| formula | space group | functional | result |
|---|---|---|---|
| In5Sb4Bi | R3m | PET-OMat-S+D3(BJ) (machine-learned potential) | volume of the conventional unit cell (hexagonal axes, 30 atoms) 1074 Å³ |
| SnGeSi14 | P-42m | GFN1-xTB (tight binding) | volume of the conventional unit cell 361.7 Å³; number of formula units Z 1 |
| Au2InSb | P4/mmm | optB88-vdW | volume of the conventional unit cell 96.15 Å³; number of atoms in the cell 4 |
| Ca2MgAg3 | P21/m | DFT-r2SCAN | volume of the conventional unit cell 285.0 Å³; number of atoms in the cell 12 |